Simulation summary

At the r2SCAN meta-GGA level, CaMg2As2 (P-3m1) shows a unit cell volume of 116.4 Å³ and a number of atoms in the cell of 5.
At the DFT (PBEsol) level, iron(II) diphosphate (C2/m) shows a unit cell volume of 239.6 Å³ and a number of formula units Z of 2.
At the r2SCAN meta-GGA level, Ti8ON7 (Fm-3m) shows a unit cell volume of 609.9 Å³, a number of formula units Z of 4 and a volume per atom of 9.530 Å³.
According to PET-OMat-S (machine-learned potential), chromium(III) nitride (I4/mmm) has a unit cell volume of 35.18 Å³ and a number of formula units Z of 2.